Formula; Symmetry; Theory; Result
Sc2CoZn16; R3m; DFT (r2SCAN); "Sc 3d orbital occupancy per atom 2.3; centre of gravity of the occupied Sc 3d states with respect to the Fermi energy -1.52 eV; Co 3d orbital occupancy per atom 7.9; centre of gravity of the occupied Co 3d states with respect to the Fermi energy -2.17 eV; Zn 3d orbital occupancy per atom 10; centre of gravity of the occupied Zn 3d states with respect to the Fermi energy -7.79 eV"
orthorhombic Ir2BaSi2; Fddd, no. 70; DFT (r2SCAN); "Ba 5p orbital occupancy per atom 6.0; centre of gravity of the occupied Ba 5p states with respect to the Fermi energy -13.67 eV; Ir 5d orbital occupancy per atom 8.2; centre of gravity of the occupied Ir 5d states with respect to the Fermi energy -3.80 eV; Si 3p orbital occupancy per atom 2.9; centre of gravity of the occupied Si 3p states with respect to the Fermi energy -4.24 eV"